Computed values

Calculations on YSn [Cmcm] with HSE06 yield a conventional cell volume (Z = 4) of 218.9 Å³.

Calculations on Cu4 Pd1 U1 [F-43m] with r2SCAN yield a conventional cell volume (24 atoms) of 339.5 Å³.

Calculations on Co2 Nb1 Ru1 [P4/mmm] with PET-MAD-S 1.6 (machine-learned potential) yield a conventional cell volume of 50.86 Å³ and a number of atoms in the cell of 4.

Calculations on Al31 Bi1 Si16 Te16 [P2] with HSEsol yield a conventional cell volume of 1673 Å³, a number of atoms in the cell of 64 and a volume per atom of 26.14 Å³.

Calculations on Pt1 Rh1 Ru2 [P4mm] with PET-MAD-S 1.6 (machine-learned potential) yield a conventional cell volume of 55.96 Å³ and a number of formula units Z of 1.

With LDA, we obtain for Ca2 Rh1 [Fm-3m] a conventional cell volume (12 atoms) of 304.0 Å³.

With HSE06, we obtain for Hf1 Mo1 O6 W1 [P1] (remark: not the ground state) a conventional cell volume (Z = 1) of 167.7 Å³ and a volume per atom of 18.64 Å³.

With r2SCAN, we obtain for Na1 O8 Rb1 Ru2 [P2/c] a conventional cell volume of 396.2 Å³ and a number of atoms in the cell of 24.

With r2SCAN, we obtain for C1 Si3 Ti5 [P63/mcm] a conventional cell volume of 247.9 Å³ and a number of formula units Z of 2.

With vdW-DF-cx, we obtain for ordered Hf0.75Ti0.25N [R-3m] a conventional cell volume (hexagonal axes, 24 atoms) of 265.9 Å³.

Calculations on Al1 Cs1 Hg1 P2 [C2/m] with PBEsol yield a conventional cell volume of 557.4 Å³, a number of formula units Z of 4 and a volume per atom of 27.87 Å³.

Calculations on F2 Ge1 N2 V1 [Pm] with PBEsol yield a conventional cell volume (Z = 1) of 69.49 Å³.

With PBE, we obtain for BaGaGeH [P3m1] a conventional cell volume (Z = 1) of 87.64 Å³.

With MACE-MPA-0 (machine-learned potential), we obtain for C1 Mo1 Si1 W1 [P3m1] a conventional cell volume (4 atoms) of 49.90 Å³.

Calculations on Co2 Y13 [C2/m] with r2SCAN yield a conventional cell volume (Z = 2) of 907.8 Å³ and a volume per atom of 30.26 Å³.

Calculations on Au2 Cu1 Sb2 [I4/mmm] with PBE yield a conventional cell volume (Z = 2) of 223.7 Å³ and a volume per atom of 22.37 Å³.

Calculations on Ca2YGaO [P4/mmm] with r2SCAN yield a conventional cell volume (Z = 1) of 105.4 Å³.

Calculations on Al1 Ca3 In2 [P4/mmm] with PET-MAD-S 1.6 (machine-learned potential) yield a conventional cell volume (6 atoms) of 164.3 Å³.

With r2SCAN, we obtain for Zr3RuZn2 [P4/mmm] a conventional cell volume (6 atoms) of 107.9 Å³.

With r2SCAN, we obtain for Au1 Nb14 W1 [Cmmm] a conventional cell volume of 568.0 Å³ and a number of atoms in the cell of 32.

Calculations on HfNb2Cu [P4/mmm] with PBEsol yield a conventional cell volume (4 atoms) of 67.80 Å³ and a volume per atom of 16.95 Å³.

Calculations on AlB2-type tantalum diboride [P6/mmm] with HSE06 yield a conventional cell volume (Z = 1) of 27.21 Å³ and a volume per atom of 9.069 Å³.

With r2SCAN, we obtain for Au1 K1 P1 Rb1 [Ama2] a conventional cell volume of 475.9 Å³, a number of formula units Z of 4 and a volume per atom of 29.74 Å³.

Calculations on O8 Ti3 Zn2 [P21] with r2SCAN yield a conventional cell volume of 386.1 Å³, a number of formula units Z of 2 and a volume per atom of 14.85 Å³.

Calculations on Ba2 O6 Sn1 Ta1 [P4/mmm] with WC yield a conventional cell volume of 144.2 Å³ and a number of atoms in the cell of 10.

Calculations on Mn1 Pt8 [I4/mmm] with r2SCAN yield a conventional cell volume (Z = 2) of 272.4 Å³.

Calculations on Ba1 Ga3 Mg5 [Cmcm] with r2SCAN yield a conventional cell volume (Z = 4) of 877.0 Å³ and a volume per atom of 24.36 Å³.

With HSE06, we obtain for Bi2 Ge2 S5 [Cm] a conventional cell volume of 458.7 Å³, a number of atoms in the cell of 18 and a volume per atom of 25.48 Å³.

With PBE+D3(BJ), we obtain for silver indium oxide (AgInO2) [P4/mmm] a conventional cell volume of 58.53 Å³ and a number of formula units Z of 1.

Calculations on Ca2GdYLi4Pb4 [C2/m] with r2SCAN yield a conventional cell volume of 604.9 Å³ and a number of atoms in the cell of 24.

With rVV10, we obtain for Hf3 S3 Se5 Ti1 [Pm] a conventional cell volume (12 atoms) of 287.0 Å³.

With r2SCAN, we obtain for karrooite (MgTi2O5) [Cmcm] a conventional cell volume of 363.8 Å³, a number of formula units Z of 4 and a volume per atom of 11.37 Å³.